DFT results

r²SCAN run on TiNb(PO4)3 [R3c, no. 161] finished: electron effective mass for density of states calculations = 12 m0, 300 K effective density of conduction-band states NC = 1e+21 per cm³, gap to the next-higher conduction band = 0.00 eV, effective mass of a hole (m*h) = 5.2 m0, hole density-of-states effective mass = 5.6 m0, effective DOS Nv (T = 300 K) = 3.3e+20 per cm³
HSE06 + SOC run on AlPO4 [P21, no. 4], valence-band holes finished: peak thermoelectric power factor per relaxation time at room temperature = 13 ×10¹⁰ W/(m K² s), peak thermoelectric power factor per relaxation time at 600 K = 25 ×10¹⁰ W/(m K² s), peak thermoelectric power factor per relaxation time at 900 K = 29 ×10¹⁰ W/(m K² s)
r²SCAN run on Sr2AuSb [Fm-3m, no. 225] finished: lowest q = 0 optical phonon frequency ν_opt (minus sign if imaginary) = 44.62 cm⁻¹, mean phonon thermal conductivity κph at a temperature of 300 K = 0.888 W/mK, directionally averaged lattice thermal conductivity at room temperature without isotope scattering = 0.889 W/mK
r2SCANh run on ordered Rb0.5Li0.5O [C2/m, no. 12] finished: computed energy band gap = 4.17 eV
r²SCAN run on InAl11O17 [P63/mmc], (10-10) surface, ending in In (out of InAl6O3) over half a plane of O, Al6O3 (out of InAl6O3) and 2 O, from the bulk band edges finished: surface ionization energy = 5.59 eV
r²SCAN run on BaIn4Ga [Cmcm] finished: 4s orbital population per Ga atom (occupied states) = 1.2, mean energy of the filled gallium 4s states measured from the Fermi level = -6.26 eV, 4p orbital population per Ga atom (occupied states) = 2.3, mean energy of the filled gallium 4p states measured from the Fermi level = -3.43 eV
LAK run on Pb4SnSSe4 [I4/m] (remark: doubtful: it includes the strain energy of another functional's geometry) finished: E_f = -0.59 eV/atom
r²SCAN run on YPd7Sb2 [I4/mmm] finished: optical absorption per unit volume of a small spherical particle in water between 400 and 700 nm = 16 μm²/μm³, optical absorption per unit volume of a small spherical particle in water between 700 and 1350 nm = 5.5 μm²/μm³
HSE06 run on MnZn3Te4 [R3m, no. 160], spins parallel finished: largest single-site spin moment (m_max) = 4.429 Bohr magnetons
r²SCAN run on ordered Mg0.5Zn1.5IrSi [P3m1, no. 156] finished: E_f = -0.51 eV/atom
r2SCAN shifted to the HSE06 gap run on Na3MnH8 [I-42m, no. 121] finished: refractive index at 589 nm (E ⊥ c) = 1.84, c-axis refractive index at 589 nm = 1.86
PBEsol run on Ti6N [Cmmm] finished: lowest q = 0 optical phonon frequency ν_opt (minus sign if imaginary) = 101.1 cm⁻¹, λ = 0.387, electron mean free path at room temperature = 3.011 nm
r²SCAN run on CaIn2Sb [P4/mmm, no. 123], on the lattice of CaIn2Bi finished: DOS near EF (about ±0.2 eV) = 0.403 states/eV per atom
r²SCAN run on CaPd4As3 [P4/mmm, no. 123] finished: Fermi-level DOS projected onto Ca 3d orbitals (per eV per Ca atom) = 0.27, Fermi-level DOS projected onto Pd 4d orbitals (per eV per Pd atom) = 0.38, Fermi-level DOS projected onto As 4s orbitals (per eV per As atom) = 0.057, Fermi-level DOS projected onto As 4p orbitals (per eV per As atom) = 0.44
r2SCANh run on trirutile Cr2WO6 finished: computed smallest direct gap = 2.66 eV, crystallographic density Dx = 6.88 g/cm^3, decomposition energy ΔEd (compound minus competing phases) = -16 meV/atom [measured: density = 6680 kg/m³]
HSE06 + SOC run on GaAsSb (68.75% Sb)/gallium arsenide heterojunction, (110) orientation, at the in-plane lattice constant of In0.235Ga0.765As finished: CBO (GaAs relative to GaAs0.3125Sb0.6875) = -0.256 eV, VBO (GaAs0.3125Sb0.6875 relative to GaAs) = 0.772 eV, computed band gap of GaAs0.3125Sb0.6875 = 0.456 eV, computed band gap of GaAs = 0.973 eV